Simulation summary

According to r²SCAN, monoclinic HfCrZn₁₁ intermetallic (C2/m) has a resistivity times mean free path along worst axis of 32.0 ×10⁻¹⁶ Ω m².